compound	space group	case	theory	remark	result
CrSn2V3P6O24	P1	-	r2SCAN+U shifted to the HSE06 gap	-	static index of refraction (electronic only) 2.02; high-frequency relative permittivity 4.07; refractive index at a wavelength of 589 nm 1.98; long-wavelength birefringence 0.196; refractive-index anisotropy at 589 nm 0.319; energy at which direct absorption first reaches 1 per micrometre 1.49 eV
GaAg2Ca	R-3m	-	r²SCAN	-	unscreened intraband plasma energy 6.11 eV; minimum principal-axis bare plasma energy ħω_p,min 4.91 eV; lowest plasmon excitation energy 8.73 eV; −ε′/ε″ (633 nm) 2.2; solar-weighted absorptance of an optically thick sample 27 %; T_lum (film thickness 10 nm) 59 %
ZrMn2Pd9	P4/mmm	neutral Pd vacancy (site 3 of 4), 24-atom cell	GGA-PBEsol	-	average displacement of first-nearest-neighbor atoms away from the defect site -0.038 angstrom; maximum displacement of a host atom from its unrelaxed position 0.066 angstrom
PtBaH6	R-3m	-	HSE	-	computed minimum direct band gap 4.16 eV; bandgap calculated with spin–orbit coupling (SOC) 3.70 eV; computed SOC-corrected minimum direct gap 4.12 eV
Tl2BaCeF8	Pmmm	-	r²SCAN	-	principal EFG component V_zz at the Tl site 9.32 ×10²¹ V/m²; Tl quadrupolar asymmetry parameter η_Q 0.33; principal EFG component V_zz at the Ba site 6.45 ×10²¹ V/m²; Ba quadrupolar asymmetry parameter η_Q 0.60; size of the Ba NMR quadrupolar coupling C_Q 36.8 MHz; highest Ba NQR frequency 19.5 MHz
Np2ThF11	Ibam	-	r2SCAN+U	-	orbital-resolved DOS at E_F for Th 6d (eV⁻¹ per Th atom) 0.005; orbital-resolved DOS at E_F for Th 5f (eV⁻¹ per Th atom) 0.007; orbital-resolved DOS at E_F for Np 6d (eV⁻¹ per Np atom) 0.019; orbital-resolved DOS at E_F for Np 5f (eV⁻¹ per Np atom) 2.39; orbital-resolved DOS at E_F for F 2p (eV⁻¹ per F atom) 0.028
Sb3Te2S8	C2/m	-	r2SCAN, intrinsic part, bands filled at 300 K	-	r2SCAN spin Hall conductivity with spin polarization parallel to the spin current 107 ħ/e S/cm; σ_SH (r2SCAN) 56 ħ/e S/cm
MoNaCl6	R-3	-	PET-OMat-S (machine-learned potential)	-	cell volume per atom 27.5 Å³/atom
Gd2BiO2	I4/mmm	neutral O vacancy, O-rich	r²SCAN	-	defect formation energy (no ionic relaxation) 6.43 eV; change in total magnetic moment 0.0 μB
3R-WSe2	R3m	Ta substituting for W, under the most favorable growth conditions for the defect	r2SCAN+rVV10 with HSE06 band edges	-	formation energy with the Fermi level at midgap -0.51 eV
calcite-type ScBO3	-	C substituting for O	r2SCAN with HSE06 band edges	-	(4+/3+) level relative to the valence band maximum 1.41 eV; (4+/3+) level's depth below the conduction band minimum 4.89 eV; (3+/2+) level relative to the valence band maximum 1.99 eV; (3+/2+) level's depth below the conduction band minimum 4.31 eV; (2+/1+) level relative to the valence band maximum 2.97 eV; (2+/1+) level's depth below the conduction band minimum 3.32 eV
MgS	-	Schottky pair, rock-salt	RPA+ on r2SCAN's orbitals	not checked against measurements	E_f (infinitely separated, fully charged defects) 4.07 eV